Compound  Symmetry  Functional  Result
CsRb$_2$HgF$_6$  P2$_1$/c  r2SCAN  unit cell volume (Z = 2) 435.0 Å³
Al$_2$SeS  P$\bar{3}$m1  LDA  unit cell volume 179.0 Å³; number of formula units Z 2
V5Fe3  Cmmm  PBEsol  unit cell volume 185.6 Å³; number of atoms in the cell 16
HfZr$_2$NbO$_8$  I$\bar{4}$  MACE-MPA-0 (machine-learned potential)  unit cell volume 276.1 Å³; number of atoms in the cell 24
Ca$_2$ZrSnN$_4$  P2/m  GAM  unit cell volume (8 atoms) 109.7 Å³
Li$_4$SnSb$_3$  P4/mmm  PBE  unit cell volume (Z = 1) 173.2 Å³
Bi$_3$SbS$_6$  C2/m  r²SCAN+D4  unit cell volume 1073 Å³; number of atoms in the cell 40
Co$_2$CTe  Pmn2$_1$  PET-OMat-S (machine-learned potential)  unit cell volume 107.9 Å³; number of atoms in the cell 8
CsNiVF$_6$  Imma  PBE+U  unit cell volume 586.1 Å³; number of atoms in the cell 36
ZrFe4Rh  F-43m  r2SCAN  unit cell volume (24 atoms) 329.5 Å³
orthorhombic BaS2Se4Th2  Immm  r²SCAN+rVV10  unit cell volume (Z = 2) 494.3 Å³
HfTa$_2$TiO$_8$  Cmm2  SevenNet-l3i5 (machine-learned potential)  unit cell volume (24 atoms) 288.4 Å³
La$_2$AgPbSb$_4$  P$\bar{4}$m2  PBE  unit cell volume 233.5 Å³; number of atoms in the cell 8
Cu$_3$Ga  Pm$\bar{3}$m  PET-OMAD-S (machine-learned potential)  unit cell volume 48.02 Å³; number of atoms in the cell 4; volume per atom 12.01 Å³
copper  -  LDA  unit cell volume 43.75 Å³; number of atoms in the cell 4; volume per atom 10.94 Å³
Cu3Sn  P63/mmc  HSE06  unit cell volume (Z = 2) 115.4 Å³
Pd$_2$Ni$_2$In$_2$BiSb  Pm  PET-OMat-S (machine-learned potential)  unit cell volume 158.5 Å³; number of atoms in the cell 8
LiHF2  R-3m  PBEsol  unit cell volume (hexagonal axes) 100.9 Å³; number of formula units Z 3
Y2Fe2BC  Imma  PBEsol  unit cell volume 359.2 Å³; number of atoms in the cell 24; volume per atom 14.97 Å³
Ir8In  I4/mmm  r2SCAN  unit cell volume 266.6 Å³; number of formula units Z 2
BaSc$_4$Ti$_{22}$Tc$_{24}$  P4/mmm  PBEsol  unit cell volume 824.7 Å³; number of atoms in the cell 51
Mg4GaPb  Imma  PBEsol  unit cell volume 1170 Å³; number of formula units Z 8
CaPd$_3$O$_4$  Pm$\bar{3}$n  r2SCAN  unit cell volume (16 atoms) 191.4 Å³
Cd$_3$TeS$_2$  P3m1  r²SCAN+rVV10  unit cell volume 167.9 Å³; number of formula units Z 1
Ti3Pt2Au  P4/mmm  HSE06  unit cell volume (6 atoms) 96.14 Å³
niobium carbide  P$\bar{6}$m2  PBEsol  unit cell volume (2 atoms) 22.67 Å³
Si$_5$C$_3$Ge$_2$  R3m  PBE  unit cell volume (hexagonal axes) 415.3 Å³; number of atoms in the cell 30
Y3ScO6  R-3  PBE  unit cell volume (hexagonal axes, Z = 6) 862.6 Å³
Sr$_2$Sn$_4$TeS$_5$  C2  r2SCAN  unit cell volume 683.5 Å³; number of formula units Z 2
Li$_3$BaHoO$_4$  Pc  r2SCAN  unit cell volume 245.0 Å³; number of formula units Z 2; volume per atom 13.61 Å³
CoNiSn2  P4/mmm  PET-OMat-S (machine-learned potential)  unit cell volume 63.82 Å³; number of atoms in the cell 4; volume per atom 15.96 Å³
Mg6Sn3Bi  Cmc21  r2SCAN  unit cell volume 1072 Å³; number of atoms in the cell 40